Simulation summary

r2SCAN+rVV10 gives cubic Al(110) on a tetragonal Pb2ZrTiO6(110) [perovskite (100)] substrate a shortest distance across of 1.78 Å and an interface dipole of 1.19 eV.